| Crystal | Space group | Theory | Result |
|---|---|---|---|
| Sc3Pt2 | I4/mmm | r2SCAN+rVV10 | cell volume V 187.3 Å³; number of formula units Z 2 |
| ScGeSb | P4/nmm | HSE06 | cell volume V 127.4 Å³; number of atoms in the cell 6; volume per atom 21.24 Å³ |